Calculated properties

## MgBr2 (No. 122)
PET-OMAD-S (machine-learned potential) results
average volume per atom: 33.7 Å³/atom